According to PBEsol+DMFT, a two-dimensional crystal of monoclinic TiV2Se6 in C2/m (1-layer) has a coefficient of the T-linear term in the electronic heat capacity of 46.818 mJ/(mol K²).
At the PBEsol+DMFT level, tetragonal CoGe2 in I4/mcm shows a coefficient of the T-linear term in the electronic heat capacity of 3.783 mJ/(mol K²).
At the PBEsol+DMFT level, tetragonal Sr2Co4CuSb3 in P-4m2 shows a coefficient of the T-linear term in the electronic heat capacity of 73.42 mJ/(mol K²).
At the PBEsol+DMFT level, trigonal V6O in P-31m (lattice fixed to that of Fe6O) shows a coefficient of the T-linear term in the electronic heat capacity of 31.171 mJ/(mol K²).